Computed values

4H-SiC, diffusion of the P_Si-Vac_Si complex, -2 charge state, unpaired electrons: 1 by RPA+ on HSE06's orbitals (remark: The program warned of gap_may_close and lost_moment; this method missed its lab check) → hopping barrier within the (0 0 1) plane 3.33 eV